DFT results

| crystal | space group | functional | SOC-induced valence-band spin splitting [meV] | spin splitting Δ_CB [meV] |
|---|---|---|---|---|
| Cd₂HgS₃ | Cmc2₁ | r2SCAN+SOC | 0.00 | 0.00 |
| N₂OZr₂ | P1 | r2SCAN+SOC | 0.00 | 0.00 |